DFT results

Formula  Space group  Functional  Result  measured
TiW2C3  #194  DFT (r2SCAN)  shear modulus 256 GPa; Young's modulus 619 GPa  -
Hf4Fe3Ru  #123  DFT (r2SCAN)  shear modulus 90.3 GPa; Young's modulus 230 GPa; Poisson ratio 0.27; density 12.9 g/cm³; hydrostatic bulk modulus 170 GPa; universal anisotropy index 0.40  -
P4S10  #2  r2SCAN+rVV10  shear modulus 6 GPa; Young's modulus 15 GPa  -
LaI3  Cmcm  r2SCAN+rVV10  shear modulus 11.9 GPa; Young's modulus 30.0 GPa; Poisson ratio 0.26; density 5.52 g/cm³; hydrostatic bulk modulus 18.2 GPa; universal anisotropy index 1.3  density = 5.63 g/cm³
CaZnF4  I41/amd  DFT (r2SCAN)  shear modulus 15.0 GPa; Young's modulus 42.1 GPa; Poisson ratio 0.40; density 3.43 g/cm³; hydrostatic bulk modulus 72.1 GPa; universal anisotropy index 26  -
SrCa3Ni13  #160  DFT (r2SCAN)  shear modulus 47 GPa; Young's modulus 124 GPa  -
Sc5NiGa4  #123  DFT (r2SCAN)  shear modulus 38.6 GPa; Young's modulus 101 GPa; Poisson ratio 0.31; density 5.18 g/cm³; hydrostatic bulk modulus 89.6 GPa; universal anisotropy index 3.7  -
AgCu2F5  #63  DFT (r2SCAN)  shear modulus 17.9 GPa; Young's modulus 48.8 GPa; Poisson ratio 0.37; density 5.36 g/cm³; hydrostatic bulk modulus 38.7 GPa; universal anisotropy index 7.1  -
GaSiAsS  #156  r2SCAN+rVV10  shear modulus 22.6 GPa; Young's modulus 55.8 GPa; Poisson ratio 0.24; density 3.79 g/cm³; hydrostatic bulk modulus 24.9 GPa; universal anisotropy index 6.3  -
LiCuBeSiO4  #82  r2SCAN+rVV10  shear modulus 72 GPa; Young's modulus 184 GPa  -
Gd5In3O  #140  DFT (r2SCAN)  shear modulus 32.8 GPa; Young's modulus 83.0 GPa; Poisson ratio 0.27; density 7.85 g/cm³; hydrostatic bulk modulus 58.8 GPa; universal anisotropy index 0.64  -
PtTiS4  #12  r2SCAN+rVV10  shear modulus 23.9 GPa; Young's modulus 59.7 GPa; Poisson ratio 0.25; density 5.29 g/cm³; hydrostatic bulk modulus 29.9 GPa; universal anisotropy index 4.5  -
NaCaBe2(BO3)2F  #9  DFT (r2SCAN)  shear modulus 57 GPa; Young's modulus 138 GPa  -
RuIr2  #194  DFT (r2SCAN)  shear modulus 154 GPa; Young's modulus 406 GPa  -
Co(AsF3)2(AsF6)2  #14  r2SCAN+U+rVV10  shear modulus 12.0 GPa; Young's modulus 30.1 GPa; Poisson ratio 0.26; density 3.77 g/cm³; hydrostatic bulk modulus 20.0 GPa; universal anisotropy index 0.55  -
La6AgSn  #139  DFT (r2SCAN)  shear modulus 16.5 GPa; Young's modulus 43.4 GPa; Poisson ratio 0.31; density 6.75 g/cm³; hydrostatic bulk modulus 38.8 GPa; universal anisotropy index 0.30  -
WNiPt3  #15  DFT (r2SCAN)  shear modulus 112 GPa; Young's modulus 297 GPa; Poisson ratio 0.33; density 19.1 g/cm³; hydrostatic bulk modulus 283 GPa; universal anisotropy index 0.81  -
Zr2AsTe2  #166  r2SCAN+rVV10  shear modulus 28.4 GPa; Young's modulus 69.9 GPa; Poisson ratio 0.23; density 6.50 g/cm³; hydrostatic bulk modulus 39.0 GPa; universal anisotropy index 1.5  -
Ag2Au3Sb  #65  DFT (r2SCAN)  shear modulus 14.5 GPa; Young's modulus 41.6 GPa; Poisson ratio 0.44; density 13.7 g/cm³; hydrostatic bulk modulus 110 GPa; universal anisotropy index 1.5  -
Ho2Te5  #63  r2SCAN+rVV10  shear modulus 26.7 GPa; Young's modulus 68.4 GPa; Poisson ratio 0.28; density 7.90 g/cm³; hydrostatic bulk modulus 49.3 GPa; universal anisotropy index 1.3  -
Mo15Se19  #176  DFT (r2SCAN)  shear modulus 18 GPa; Young's modulus 47 GPa  -
TiFeNi6  P4/mmm  DFT (r2SCAN)  shear modulus 104 GPa; Young's modulus 268 GPa; Poisson ratio 0.29; density 8.50 g/cm³; hydrostatic bulk modulus 213 GPa; universal anisotropy index 0.67  -
NbTe2  P63/mmc  r2SCAN+rVV10  shear modulus 22.7 GPa; Young's modulus 54.5 GPa; Poisson ratio 0.20; density 7.07 g/cm³; hydrostatic bulk modulus 23.2 GPa; universal anisotropy index 2.3  NbTe2 (hexagonal): density = 7.6 g/cm³ (298 K)
double perovskite Cs2KInF6  -  DFT (r2SCAN)  shear modulus 18 GPa; Young's modulus 47 GPa  -